Simulation summary

Calculations on Ba3CdRe2O9 (space group P-3m1) with HSE06 yield a calculated energy band gap of 1.25 eV.
With r²SCAN, we obtain for NaCdZr2F11 (space group C2/m) a CBM effective mass of 5.60 mₑ.
With r2SCAN+rVV10, we obtain for K3CuTe2 (space group R-3c) a dNN(Cu–Te) of 2.42 angstrom and a dNN(K–Te) of 3.47 angstrom.
With AM05, we obtain for Au2CuSn (space group Fm-3m) a DOS near EF (about ±0.2 eV) of 0.256 states/eV per atom and an average vF of 9.540 10⁵ m/s.
Calculations on FePd5 (space group P-62m) with r²SCAN yield an unscreened Drude plasma energy of 4.99 eV, a minimum principal-axis bare plasma energy ħω_p,min of 4.81 eV, a lowest plasmon excitation energy of 8.00 eV, a quasi-static Q_LSPR (−ε1/ε2) at 633 nm of 0.46, a solar energy absorption of an opaque layer of 31 % and a VLT (10 nm film) of 19 %.
Calculations on In3S2 (space group R-3m) (on the lattice of Sc3S2) with rev-vdW-DF2 yield a DOS near EF (about ±0.2 eV) of 0.321 states/eV per atom.
Calculations on holes in Bi3AsSe3 (space group P21/m) with r2SCAN + SOC (remark: The undoped crystal's own electrons and holes change the coefficient by 10 μV/K or more up to 10¹⁹ per cm³ at 300 K, up to 10²⁰ at 600 K and up to 10²⁰ at 900 K, and the second set's often at heavier doping and lower temperature too. Those values, of which some even have their sign reversed, hang on the gap, and on giving electrons and holes the same relaxation time. r2SCAN usually makes a gap too narrow. HSE06 gives these bands a gap of 0.04 eV) yield a (PF/τ)_max (300 K) of 9.0 ×10¹⁰ W/(m K² s), a (PF/τ)_max (600 K) of 28 ×10¹⁰ W/(m K² s) and a (PF/τ)_max (900 K) of 47 ×10¹⁰ W/(m K² s).
With r2SCAN+rVV10, we obtain for a-Zn0.42Sn0.31Zr0.22In0.05O1.55 (remark: a learned potential made the glass) a mass per unit volume of 6.10 g cm⁻³.